Simulation summary

HSE run on Bi₁₂SnO₂₀ (I23), O 1s core electrons finished: binding energy with respect to the top of the valence band = 526.80 eV
r²SCAN run on 8H-ZnS, S 2p core electrons, reference: 2H-TaS2, in space group 194 finished: binding energy with respect to the top of the valence band = 161.03 eV, chemical shift of the core level = 0.22 eV, initial-state shift = -0.59 eV, final-state screening contribution to the chemical shift = 0.80 eV
r²SCAN run on Sr₆Se₅S (C2/m), S 2p core electrons, reference: 2H-TaS2, in space group 194 finished: binding energy with respect to the top of the valence band = 159.98 eV, chemical shift of the core level = -0.83 eV, initial-state shift = -1.77 eV, final-state screening contribution to the chemical shift = 0.94 eV
HSE run on orthorhombic antiperovskite Ba₃GeO, Ge 3d5/2 core electrons finished: binding energy with respect to the top of the valence band = 27.25 eV
HSE run on AlN, Al 2p3/2 core electrons finished: binding energy with respect to the top of the valence band = 70.84 eV
HSE run on Ta2W2O11 (R-3m), W 4f7/2 core level finished: binding energy with respect to the top of the valence band = 31.95 eV
r²SCAN run on CdTe, Te 3d core electrons, reference: NiTe2, in space group 164 finished: binding energy with respect to the top of the valence band = 572.02 eV, chemical shift of the core level = -0.60 eV, initial-state shift = -1.51 eV, final-state screening contribution to the chemical shift = 0.91 eV
r²SCAN run on ordered LiTa₀.₅Nb₀.₅O₃ (R3), Nb 3d core electrons, reference: niobium, in space group 229 finished: binding energy with respect to the top of the valence band = 204.50 eV, chemical shift of the core level = 2.20 eV, initial-state shift = 0.37 eV, final-state screening contribution to the chemical shift = 1.83 eV
HSE run on pyrochlore Lu₂Sn₂O₇, Sn 3d5/2 core electrons finished: binding energy with respect to the top of the valence band = 480.78 eV
HSE run on crednerite CuMnO₂, Mn 2p3/2 core electrons finished: binding energy with respect to the top of the valence band = 638.22 eV
r²SCAN run on La₃Si₆N₁₁ (P4bm), Si 2p core electrons, reference: silicon, in space group 227 finished: binding energy with respect to the top of the valence band = 99.69 eV, chemical shift of the core level = 0.90 eV, initial-state shift = -0.42 eV, final-state screening contribution to the chemical shift = 1.32 eV
HSE run on cubic CaTiO₃, O 1s core electrons finished: binding energy with respect to the top of the valence band = 526.54 eV